Simulation summary

formula	space group	theory	Sommerfeld coefficient γ [mJ/(mol K²)]
Nb6AlGa	Pm-3, cubic	PBEsol+DMFT	34.632
TiTaSTe3	P3m1, trigonal	PBEsol+DMFT	10.806